{"compound": "Rb2MnICl3", "space_group": "I4mm, No. 107", "method": "r²SCAN+U", "unit cell volume (14 atoms) [Å³]": 456.7, "volume per atom [Å³]": 32.62}
{"compound": "LiVF6", "space_group": "C2/m", "method": "PET-MAD-S 1.6 (machine-learned potential)", "conventional cell volume (Z = 2) [Å³]": 206.6}
{"compound": "Sc3ZrP4", "space_group": "C2/m", "method": "DFT-r2SCAN", "cell volume V [Å³]": 298.4, "number of atoms in the cell": 16}
{"compound": "Cs2BeI4", "space_group": "P21/m, No. 11", "method": "r²SCAN+rVV10", "conventional cell volume [Å³]": 602.0, "number of atoms in the cell": 14}